Computed values

## HfSiTe [P4/nmm]
r2SCAN+rVV10 results
centre of gravity of the occupied Te 5p states with respect to the Fermi energy: -3.14 eV

## LaNiAs [I41md]
r2SCAN results
centre of gravity of the occupied As 4s states with respect to the Fermi energy: -11.18 eV
4p orbital population per As atom (occupied states): 3.8
centre of gravity of the occupied As 4p states with respect to the Fermi energy: -3.37 eV

## Tl3Mn2Se4 [C2/c]
r2SCAN+rVV10 results
centre of gravity of the occupied Se 4p states with respect to the Fermi energy: -2.55 eV

## ZrVTe4 [P2/m]
r2SCAN+rVV10 results
centre of gravity of the occupied Te 5p states with respect to the Fermi energy: -2.56 eV

## potassium neptunium chloride KNp2Cl8 [P-1, no. 2]
r2SCAN+U results
centre of gravity of the occupied Cl 3p states with respect to the Fermi energy: -2.74 eV

## Hf4Ti2C3Sb3 [C2/c, no. 15]
r2SCAN results
centre of gravity of the occupied Sb 5s states with respect to the Fermi energy: -10.08 eV
5p orbital population per Sb atom (occupied states): 3.5
centre of gravity of the occupied Sb 5p states with respect to the Fermi energy: -3.72 eV

## thallium silver copper chloride Tl2AgCuCl5 [Cmc2_1, no. 36]
r2SCAN+U+rVV10 results
centre of gravity of the occupied Cu 3d states with respect to the Fermi energy: -2.38 eV
3p orbital population per Cl atom (occupied states): 5.5
centre of gravity of the occupied Cl 3p states with respect to the Fermi energy: -2.74 eV

## Y4SiSe2S [P2/m]
r2SCAN results
centre of gravity of the occupied S 3p states with respect to the Fermi energy: -5.29 eV